Calculated properties

Within r2SCAN meta-GGA, HfZrNi<sub>2</sub>Au<sub>2</sub>Al<sub>2</sub> [#164] ((2,2) superlattice) is found to have a calculated band gap of 0.00 eV.
Mg2CuGaSe4 [I-42m] (+0.8% uniaxial strain along [110]) was studied in r2SCAN meta-GGA, where its calculated band gap equals 1.41 eV.
Within HSE06+D3, ZnTe<sub>2</sub>O<sub>3</sub>F<sub>4</sub> [#31] is found to have a calculated band gap of 5.03 eV.
Within HSE06 hybrid DFT, K<sub>3</sub>AcBi<sub>2</sub>S<sub>6</sub> [#12] is found to have a calculated band gap of 3.09 eV.
Within HSE06 hybrid DFT, C12H12N4S2 [P21/c] is found to have a calculated band gap of 3.80 eV.
A random alloy of Zn<sub>0.889</sub>Mg<sub>0.111</sub>Se [#216] was studied in HSE06 hybrid DFT, where its calculated band gap equals 2.58 eV.
Within r2SCAN meta-GGA, RbCu<sub>3</sub>F<sub>6</sub> [#5] is found to have a calculated band gap of 0.00 eV.
CaBiN [#49] was studied in r2SCAN+rVV10, where its calculated band gap equals 0.00 eV.
Sr<sub>2</sub>MnHfO<sub>6</sub> [#87] was studied in HSE06 hybrid DFT, where its calculated band gap equals 3.46 eV.
RbPuF<sub>4</sub> [#62] was studied in HSE06 hybrid DFT, where its calculated band gap equals 3.69 eV.
Within r2SCANh, rock-salt MgS [Fm-3m] is found to have a calculated band gap of 4.06 eV.
Ni<sub>12</sub>MgSi<sub>3</sub> [#123] was studied in HSE06 hybrid DFT, where its calculated band gap equals 0.00 eV.
In experiments on CuSCN (phase not stated), the band gap is 3.4 eV. CuSCN [Pbca] was studied in BEEF-vdW, where its calculated band gap equals 2.39 eV.
Within r2SCAN meta-GGA, Ni3Ir [Pm-3m] is found to have a calculated band gap of 0.00 eV.
Within HISS+SOC, Ni<sub>3</sub>PdInBi [#187] is found to have a calculated band gap of 0.00 eV.
C<sub>6</sub>H<sub>16</sub>N<sub>4</sub>O<sub>6</sub> [#14] was studied in HSE06 hybrid DFT, where its calculated band gap equals 5.63 eV.
Within HSE06 hybrid DFT, Cs<sub>2</sub>SrZn<sub>2</sub>Se<sub>3</sub>S [#8] is found to have a calculated band gap of 2.82 eV.
The (100) surface plane of SrPdAl<sub>3</sub> [#107] (13.0 Å thick) was studied in HSE06 hybrid DFT, where its calculated band gap equals 0.00 eV.
Within SCAN, BaHfSb<sub>2</sub> [#166] (lattice parameters set to BaHfAs<sub>2</sub> values) is found to have a calculated band gap of 0.00 eV.
Within HSE06 hybrid DFT, RbCaIBr<sub>2</sub> [#99] is found to have a calculated band gap of 5.09 eV.
Ga<sub>4</sub>Al<sub>2</sub>P<sub>3</sub>As<sub>3</sub> [#6] (uniaxially strained by +3.6% along [100]) was studied in GW (G₀W₀@PBE), where its calculated band gap equals 1.51 eV.
CrXeF6 [P21/c] was studied in HSE06 hybrid DFT, where its calculated band gap equals 3.45 eV.
Within HSE06 hybrid DFT, ordered Zr<sub>0.5</sub>Ti<sub>1.5</sub>Se<sub>3</sub> [#148] is found to have a calculated band gap of 0.32 eV.
PdPt<sub>2</sub>PTe [#11] was studied in r2SCAN meta-GGA, where its calculated band gap equals 0.00 eV.
Zn2InPN4 [Pmn21] was studied in HSE06 hybrid DFT, where its calculated band gap equals 2.81 eV.
Cs<sub>2</sub>ZnSi [#63] was studied in MS-B86bl, where its calculated band gap equals 0.77 eV.
Within HSE06 hybrid DFT, fluorite-type RaF<sub>2</sub> is found to have a calculated band gap of 7.90 eV.
Within HSE06 hybrid DFT, InGa4P2As3 [R3m] is found to have a calculated band gap of 1.41 eV.
Within HSE06 hybrid DFT, Rb<sub>4</sub>SiTe<sub>4</sub> [#137] is found to have a calculated band gap of 2.49 eV.
KAc(CN<sub>2</sub>)<sub>2</sub> [#97] was studied in HSE06 hybrid DFT, where its calculated band gap equals 4.51 eV.
RbAlCrF<sub>6</sub> [#74] was studied in HSE06 hybrid DFT, where its calculated band gap equals 3.67 eV.
Within r2SCAN+rVV10, C<sub>15</sub>H<sub>16</sub>FeO<sub>2</sub> [#4] is found to have a calculated band gap of 3.19 eV.